First-principles data

1. tetragonal Mn4Rh3Te4 in I-42m, tetragonal: r2SCAN+rVV10 magnetic moment per formula unit 17.06 μB
2. tetragonal Na2HgGeTe4 in I-42m, tetragonal: HSEsol magnetic moment per formula unit 0.00 μB